Computed values

Task: estimate the DFT-PBEsol result for Ti₄N₃ (space group Cmmm, #65) (-0.75% uniaxial strain along [010]).
Answer: V/N 10.5 Å^3/atom

Task: estimate the DFT-r2SCAN result for IrInO₄ (space group I4₁md, #109).
Answer: CIELAB lightness 59, CIELAB red-green coordinate a* -12, yellowness (b*) 7 and CIELAB chroma C* 14

Q: What does r²SCAN+rVV10 give for In2Zr3Te6 (space group C2/m)?
A: The In 5s PDOS per atom integrated over occupied states is 1.8, the DOS-weighted average of E − EF over occupied In 5s states is -4.43 eV, the In 5p PDOS per atom integrated over occupied states is 1.2, the Zr 4d PDOS per atom integrated over occupied states is 3.0, the DOS-weighted average of E − EF over occupied Zr 4d states is -2.90 eV and the Te 5s PDOS per atom integrated over occupied states is 1.7.

Task: estimate the DFT-PBEsol result for AlCo₃Mn₅Nb₃ (space group P3m1, #156) (remark: without LO-TO splitting).
Answer: highest optical phonon frequency at Γ 372 1/cm